Computed values

[r²SCAN+D4] C6FI2N3O6 [C2], pressure: 1 GPa: volume per atom = 14.9 A^3/atom